1. Al4InP2Sb3 (Imm2, orthorhombic): PBEsol cell volume 527.4 Å³, number of atoms in the cell 20
2. CaMnS2 (I41/amd, tetragonal): PBE cell volume (32 atoms) 643.5 Å³
3. CsCuLa2S4 (Cmcm, orthorhombic): r2SCAN+rVV10 cell volume (32 atoms) 860.5 Å³
4. MnFePt2 (P4/mmm): r2SCAN cell volume (4 atoms) 57.16 Å³